DFT results

Crystal  Space group  Theory  Result
half-Heusler BiPdYb  -  r2SCAN+rVV10  bismuth 6s band centre (filled states only, Fermi level at zero) -10.85 eV; Bi 6p PDOS per atom integrated over occupied states 3.5; bismuth 6p band centre (filled states only, Fermi level at zero) -2.39 eV
AlZr4C2P  P-6m2  r2SCAN meta-GGA  phosphorus 3p band centre (filled states only, Fermi level at zero) -2.87 eV